DFT results

crystal; symmetry; case; functional; remark; result
Cl6Cs2Ge; Fm-3m; (331) surface plane, terminated by 2 Cl over CsCl, from the bulk band edges; HSE06; -; surface electron affinity 4.42 eV
CoMnSi; P63/mmc; -; AM05; -; magnetic moment 0.80 μB/atom
C4FeHgN4S4; I-4; -; r2SCAN; -; "electron mass (in the ab plane) 1.5 m_e; electron mass (along c) 4.5 m_e"
CaSb2O4; P42/mbc; -; r2SCAN; -; formation energy -1.97 eV/atom
O8SiSn6; P63mc; -; r2SCAN; -; "energy above hull 45 meV/atom; cohesive energy 4.81 eV/atom; density 5.24 g/cm³; formation energy with spin-orbit coupling -1.671 eV/atom"
N2S3Y4; C2/m; -; r2SCAN; -; formation energy -2.24 eV/atom
YCrO4F; C2/m; holes; HSE06 + spin-orbit coupling; The holes are so heavy that they may hop rather than move in bands, which the calculation assumes; "highest power factor over relaxation time (300 K) 12 ×10¹⁰ W/(m K² s); highest power factor over relaxation time (600 K) 14 ×10¹⁰ W/(m K² s); highest power factor over relaxation time (900 K) 14 ×10¹⁰ W/(m K² s)"
Th3AsN3; R3m; neutral N vacancy; r2SCAN; -; change of the net moment by a vacancy 0.00 μB